{"compound": "PtTe2", "space_group": "C2/m", "system": "sheet, 1 layer", "method": "rVV10", "cleavage energy [J/m2]": 0.46}